First-principles data

RbKSrCr₂O₈ [R3m, No. 160], (0001)-plane biaxial strain: +3% by DFT-HSE06 -> calculated energy band gap 4.5 eV
ordered Mg₀.₅Cd₀.₅S [P1, No. 1] by DFT-r2SCAN -> calculated energy band gap 2.5 eV